formula  symmetry  functional  remark  result
Al7Pd2Sc3  R-3m  DFT-r2SCAN  -  volume of the conventional unit cell (hexagonal axes, Z = 3) 622.1 Å³
Cu3PdMg4  P4/mmm  DFT-PBEsol  -  volume of the conventional unit cell (Z = 1) 121.6 Å³
TiPtIn  P63/mmc  DFT-PBEsol  -  volume of the conventional unit cell (Z = 2) 101.8 Å³
Co2TaTiSiP  P-4m2  r²SCAN+rVV10  -  volume of the conventional unit cell (Z = 1) 83.04 Å³; volume per atom 13.84 Å³
β-GaS  P63/mmc  PET-OMat-S+D3(BJ) (machine-learned potential)  -  volume of the conventional unit cell 171.7 Å³; number of formula units Z 4
NdNaO2  I41/amd  CHGNet 0.3.0 (machine-learned potential)  -  volume of the conventional unit cell 252.0 Å³; number of atoms in the cell 16; volume per atom 15.75 Å³
Al2PtMo4Nb  Pm  r²SCAN+SOC  -  volume of the conventional unit cell (8 atoms) 124.1 Å³
Rb3ScF6  Fm-3m  DFT-HSE06  -  volume of the conventional unit cell 811.1 Å³; number of formula units Z 4
beta-stannous fluoride  -  DFT-r2SCAN  -  volume of the conventional unit cell 219.1 Å³; number of formula units Z 4
β-Nb2C  P-31m  DFT-r2SCAN  -  volume of the conventional unit cell 126.5 Å³; number of formula units Z 3
HgCaBaSb2  Cmc21  SevenNet-0 (machine-learned potential)  -  volume of the conventional unit cell 682.6 Å³; number of atoms in the cell 20
antimony sulfide (Sb2S3)  Pnma  PET-MAD-S 1.6+D3(BJ) (machine-learned potential)  -  volume of the conventional unit cell 490.2 Å³; number of atoms in the cell 20
NbTiC2  R-3m  DFT-PBEsol  -  volume of the conventional unit cell (hexagonal axes, 12 atoms) 125.6 Å³
AlMn2C  P63/mmc  DFT-r2SCAN  -  volume of the conventional unit cell (Z = 2) 90.40 Å³
Mn4Ni3CaO12  Im-3  DFT-r2SCAN  -  volume of the conventional unit cell 372.0 Å³; number of atoms in the cell 40
In4BN2Sb3  R3m  DFT (LDA)  -  volume of the conventional unit cell (hexagonal axes, 30 atoms) 646.0 Å³
Sc2InB2N5  P-1  DFT-r2SCAN  -  volume of the conventional unit cell (Z = 2) 215.9 Å³; volume per atom 10.79 Å³
WHfSi2C4  P3m1  rev-vdW-DF2  -  volume of the conventional unit cell 98.64 Å³; number of formula units Z 1; volume per atom 12.33 Å³
SnSrOSe2  P212121  DFT-PBEsol  -  volume of the conventional unit cell (Z = 4) 517.8 Å³
VNb3C2N2  R-3m  DFT-PBEsol  -  volume of the conventional unit cell (hexagonal axes) 246.4 Å³; number of formula units Z 3; volume per atom 10.27 Å³
Pt4Rh3Ru  P4/mmm  DFT-PBEsol  -  volume of the conventional unit cell 116.0 Å³; number of formula units Z 1
AgCo2Sc6  Immm  DFT-r2SCAN  -  volume of the conventional unit cell (Z = 4) 709.2 Å³
BeMg15S16  I-43m  r²SCANh  -  volume of the conventional unit cell 1408 Å³; number of formula units Z 2; volume per atom 22.00 Å³
BeMoB  Pnma  DFT-r2SCAN  -  volume of the conventional unit cell 113.0 Å³; number of atoms in the cell 12
SrBaO2  P4/mmm  DFT-r2SCAN  -  volume of the conventional unit cell 77.52 Å³; number of formula units Z 1; volume per atom 19.38 Å³
TiHfSiGeO8  Imm2  DFT-r2SCAN  -  volume of the conventional unit cell 240.5 Å³; number of formula units Z 2; volume per atom 10.02 Å³
Ga3MnSc4  I4/mcm  DFT-PBE  -  volume of the conventional unit cell 605.8 Å³; number of formula units Z 4
Co2Hf3Ge3  Cmcm  SOGGA  -  volume of the conventional unit cell (32 atoms) 493.2 Å³; volume per atom 15.41 Å³
marcasite chromium diantimonide  -  DFT-PBEsol  not the ground state  volume of the conventional unit cell 128.0 Å³; number of atoms in the cell 6; volume per atom 21.34 Å³
orthorhombic CsCaI3  Pnma  r²SCAN+rVV10  -  volume of the conventional unit cell 891.4 Å³; number of atoms in the cell 20; volume per atom 44.57 Å³
HfLa2CaO6  R-3  MS2  -  volume of the conventional unit cell (hexagonal axes) 434.3 Å³; number of formula units Z 3
InAg  P63/mmc  r²SCAN-L  -  volume of the conventional unit cell (Z = 2) 93.69 Å³; volume per atom 23.42 Å³